Calculated properties

Formula, Symmetry, Case, Method, Remark, Surface electron affinity χ [eV]
Nd3CuSnS7(10-10), P6_3, "top layer a half layer of Cu, then S, from the bulk band edges", DFT-HSE06, 4f levels left out, 3.45
BaSeF, C2/m, "(10-1) surface, ending in Ba over Se, from the bulk band edges", DFT-HSE06, -, 1.66